PBEsol+DMFT run on W5Ni in Cmmm finished: Sommerfeld coefficient γ = 9.954 mJ/(mol K²)
PBEsol+DMFT run on BaTi2As2O in P4/mmm finished: Sommerfeld coefficient γ = 10.446 mJ/(mol K²)
PBEsol+DMFT run on CrRhNi2 in F222, +2.4% biaxial strain in the (001) plane finished: Sommerfeld coefficient γ = 38.888 mJ/(mol K²)
PBEsol+DMFT run on RuPdZnGa in Pmmm finished: Sommerfeld coefficient γ = 3.792 mJ/(mol K²)
PBEsol+DMFT run on FeRu4In5 in P4/mmm, in the unit cell of FeCo4In5 finished: Sommerfeld coefficient γ = 73.64 mJ/(mol K²)
PBEsol+DMFT run on WFeRu6 in P4/mmm, +3.38% [001]/[110] shear strain (remark: not the ground state) finished: Sommerfeld coefficient γ = 38.608 mJ/(mol K²)
PBEsol+DMFT run on Ir5RhAl6 in Cmmm, (010) surface, 19.0 Å film finished: Sommerfeld coefficient γ = 6.65 mJ/(mol K²)
PBEsol+DMFT run on RhAgPtAl5 in P3m1 finished: Sommerfeld coefficient γ = 3.608 mJ/(mol K²)
PBEsol+DMFT run on ZrTiNi in P4/nmm finished: Sommerfeld coefficient γ = 11.043 mJ/(mol K²)
PBEsol+DMFT run on Rh4Co in R-3m, (10-11) surface, 4.6 Å film finished: Sommerfeld coefficient γ = 56.30 mJ/(mol K²)
PBEsol+DMFT run on VIr5 in Amm2 finished: Sommerfeld coefficient γ = 12.564 mJ/(mol K²)
PBEsol+DMFT run on Sr2NiAl2Ga in P-6m2 finished: Sommerfeld coefficient γ = 11.652 mJ/(mol K²)
PBEsol+DMFT run on CrIrCo2(001) surface in Cmcm, thickness t = 8.0 Å finished: Sommerfeld coefficient γ = 26.600 mJ/(mol K²)
PBEsol+DMFT run on BaRh3Sn2 in P6/mmm, -1% biaxial strain in the (11-20) plane finished: Sommerfeld coefficient γ = 6.600 mJ/(mol K²)
PBEsol+DMFT run on Nb2CoNi3 in P6_3/mmc finished: Sommerfeld coefficient γ = 27.996 mJ/(mol K²)
PBEsol+DMFT run on Co10CuNi in Cm finished: Sommerfeld coefficient γ = 216.4 mJ/(mol K²)